formula & space group & case & method & result \\
\hline
C$_{3}$H$_{7}$N$_{3}$O$_{3}$S & P2$_{1}$/c, #14 & - & HSE06 hybrid DFT & calculated E$_{gap}$ 6.41 eV \\
diamond-cubic carbon & - & interstitial zinc (Zn$_\text{i}$) diffusion, charge state +2 & HSE06 hybrid DFT & migration energy barrier for 3D percolation 0.86 eV \\